Task: estimate the MACE-MPA-0+D3(BJ) (machine-learned potential) result for GaN2Y [#164].
Answer: unit-cell volume 113.8 Å³, number of atoms in the cell 8 and volume per atom 14.22 Å³

Q: What does DFT-r2SCAN give for Ag2PtF6 [P-3]?
A: The unit-cell volume is 121.1 Å³ and the number of atoms in the cell is 9.

Q: What does DFT-r2SCAN give for BaCd2S4Sr [#26]?
A: The unit-cell volume is 413.4 Å³ and the number of atoms in the cell is 16.

Task: estimate the DFT-r2SCAN result for Mg2Rh4SnTl [#141].
Answer: unit-cell volume (Z = 4) 505.6 Å³ and volume per atom 15.80 Å³

Q: What does PET-OMat-S (machine-learned potential) give for SrB2Te4 [I422]?
A: The unit-cell volume is 408.5 Å³ and the number of atoms in the cell is 14.

Q: What does MACE-MPA-0 (machine-learned potential) give for ordered Ti0.5Hf0.5Si2 [#22]?
A: The unit-cell volume is 363.7 Å³, the number of atoms in the cell is 24 and the volume per atom is 15.15 Å³.

Q: What does DFT-HSE06 give for LaNiCuZn [R3m]?
A: The unit-cell volume (hexagonal axes, Z = 3) is 227.7 Å³.

Q: What does HSE06+D3 give for Br2Ca2Te [#164]?
A: The unit-cell volume (Z = 1) is 154.6 Å³.

Task: estimate the DFT-PBEsol result for Al2Cu2IrMo2Ni [#115].
Answer: unit-cell volume (8 atoms) 106.4 Å³

Q: What does r2SCAN+rVV10 give for YHSe [P-6m2]?
A: The unit-cell volume (Z = 1) is 49.47 Å³.

Q: What does DFT-r2SCAN give for ReSTa [#129]?
A: The unit-cell volume is 104.9 Å³ and the number of atoms in the cell is 6.

Q: What does DFT-r2SCAN give for K2Li4O6U [#164]?
A: The unit-cell volume (Z = 1) is 176.4 Å³ and the volume per atom is 13.57 Å³.

Task: estimate the DFT-PBEsol result for Ga3IrLa [#42].
Answer: unit-cell volume 388.8 Å³ and number of atoms in the cell 20

Task: estimate the DFT-r2SCAN result for C3Ti2W2 [#12].
Answer: unit-cell volume 157.4 Å³ and number of atoms in the cell 14

Task: estimate the PET-MAD-S 1.6 (machine-learned potential) result for Ge7Si4Sn3 [#160].
Answer: unit-cell volume (hexagonal axes, Z = 3) 1027 Å³

Task: estimate the DFT-HSE06 result for Ag2PdSn4 [#12].
Answer: unit-cell volume 313.6 Å³ and number of atoms in the cell 14

Q: What does DFT-PBEsol give for AlCo2MnSc2 [#12]?
A: The unit-cell volume (Z = 2) is 170.4 Å³.

Q: What does BEEF-vdW give for Cu6Ge [R-3m]?
A: The unit-cell volume (hexagonal axes) is 269.7 Å³ and the number of atoms in the cell is 21.

Task: estimate the optPBE-vdW result for HfS5SeTa2 [#156].
Answer: unit-cell volume (9 atoms) 195.1 Å³

Q: What does DFT-r2SCAN give for ditantalum carbide [#162]?
A: The unit-cell volume (Z = 3) is 124.1 Å³.

Task: estimate the DFT-PBEsol result for AgTa3 [#223].
Answer: unit-cell volume (8 atoms) 138.9 Å³

Q: What does TM give for MnFe [P4/mmm]?
A: The unit-cell volume (2 atoms) is 20.53 Å³.

Q: What does revTPSS give for Fe5Mn [#216]?
A: The unit-cell volume (24 atoms) is 273.4 Å³.

Task: estimate the rVV10 result for UO3 [P6/mmm].
Answer: unit-cell volume (4 atoms) 56.28 Å³